DFT results

PBEsol run on BaCa2Se2S (Imm2) finished: mean electronic dielectric constant ε∞ = 5.568, orientationally averaged refractive index in the long-wavelength limit = 2.360
GAM run on yttrium indium selenide (YInSe3) (Pnma, No. 62) (remark: doubtful) finished: mean electronic dielectric constant ε∞ = 10.28, orientationally averaged refractive index in the long-wavelength limit = 3.205
PBEsol run on CuPS3 (P42/mnm, No. 136), +1.2% strain applied along the [001] axis (remark: doubtful) finished: mean electronic dielectric constant ε∞ = 7.625, orientationally averaged refractive index in the long-wavelength limit = 2.761
PBEsol run on cesium sodium bismuth selenide (CsNa2BiSe4) (I-42m, No. 121) (remark: doubtful) finished: mean electronic dielectric constant ε∞ = 5.928, orientationally averaged refractive index in the long-wavelength limit = 2.435